{"compound": "Pt3In7", "space_group": "Im-3m", "method": "PBEsol+SOC", "unscreened plasma frequency [eV]": 4.4, "r.m.s. band velocity at the Fermi level [×10⁶ m/s]": 0.82, "Allen–Dynes logarithmically averaged phonon energy [meV]": 10, "coupling-weighted RMS phonon energy [meV]": 12, "electron-phonon coupling constant λ times mean square phonon energy [meV²]": 36, "phonon energy ħω where cumulative λ(ω) reaches λ/2 [meV]": 10}
{"compound": "CPRu2Tb", "space_group": "Cmcm", "method": "r2SCAN", "plasma frequency along the a axis [eV]": 2.9, "plasma energy ħω_p in the b direction [eV]": 2.6, "ω_p (E ∥ c) [eV]": 4.1}
{"compound": "BaGeNi", "space_group": "Pnma", "method": "r2SCAN", "unscreened plasma frequency [eV]": 1.9, "r.m.s. band velocity at the Fermi level [×10⁶ m/s]": 0.21, "total DOS at the Fermi level (both spins) [per eV per atom]": 0.75, "electron–phonon coupling constant λ": 0.52, "transport EPC parameter": 0.45, "energy below which phonons contribute 50% of the transport coupling constant λ_tr [meV]": 11}
{"compound": "Ca2Ge2Sn", "space_group": "P4/mbm", "method": "PBEsol+SOC", "unscreened plasma frequency [eV]": 4.1, "r.m.s. band velocity at the Fermi level [×10⁶ m/s]": 0.63, "total DOS at the Fermi level (both spins) [per eV per atom]": 0.39, "electron–phonon coupling constant λ": 0.49, "transport EPC parameter": 0.50, "energy below which phonons contribute 50% of the transport coupling constant λ_tr [meV]": 13}